Computed values

According to OFR2, tetragonal NbIr<sub>2</sub> [I4<sub>1</sub>/amd] has a volume of the unit cell (Z = 8) of 362.1 Å³. At the PBEsol level, cubic Nb<sub>3</sub>Ir [Pm-3n] shows a unit cell volume of 133.2 Å³ and a number of atoms in the cell of 8. At the r²SCAN level, rhombohedral PdAu [R-3m] shows a volume of the unit cell (hexagonal axes, Z = 3) of 97.45 Å³. At the r²SCAN+rVV10 level, triclinic ScSi<sub>2</sub>O<sub>5</sub>(OH) [P-1] shows a cell volume (20 atoms) of 231.6 Å³. According to SevenNet-0 (machine-learned potential), rhombohedral Ti<sub>3</sub>InO<sub>6</sub> [R3] has a unit cell volume (hexagonal axes) of 344.9 Å³, a number of atoms in the cell of 30 and a volume per atom of 11.50 Å³. At the r²SCAN+D3(BJ)-ATM level, LiTiIrSi [F-43m] shows a cell volume of 209.2 Å³, a number of formula units Z of 4 and a volume per atom of 13.07 Å³. According to PET-OMat-S (machine-learned potential), rhombohedral InGa<sub>3</sub>Al<sub>2</sub>N<sub>6</sub> [R3] has a cell volume V (hexagonal axes) of 431.5 Å³ and a number of formula units Z of 3. At the MACE-MPA-0 (machine-learned potential) level, orthorhombic TiVSi<sub>4</sub> [Amm2] shows a unit cell volume of 161.9 Å³ and a number of atoms in the cell of 12. At the r²SCAN level, Co2FeTl [Cmcm] shows a unit-cell volume (Z = 4) of 230.1 Å³ and a volume per atom of 14.38 Å³. At the r²SCAN level, orthorhombic Rb<sub>2</sub>AuBr<sub>3</sub>Cl [Amm2] shows a unit cell volume of 511.1 Å³ and a number of formula units Z of 2. At the SevenNet-l3i5 (machine-learned potential) level, tetragonal Ba<sub>2</sub>ZnF<sub>6</sub> [I4/mmm] shows a unit cell volume of 287.5 Å³, a number of atoms in the cell of 18 and a volume per atom of 15.97 Å³. At the r²SCAN level, tetragonal TiSi<sub>3</sub>O<sub>8</sub> [P-4m2] shows a volume of the unit cell of 223.0 Å³ and a number of atoms in the cell of 12. At the r²SCAN level, trigonal PtCu [P3m1] shows a unit cell volume of 81.95 Å³ and a number of atoms in the cell of 6. At the PET-MAD-S 1.6 (machine-learned potential) level, tetragonal SrPb<sub>4</sub> [I4/mmm] shows a volume of the unit cell of 358.5 Å³ and a number of atoms in the cell of 10. At the r²SCAN level, CaMg2WN4 [Pmn21] shows a volume of the unit cell (16 atoms) of 224.5 Å³. According to r²SCAN, orthorhombic Y<sub>2</sub>AuAl [Amm2] has a cell volume V (8 atoms) of 194.7 Å³.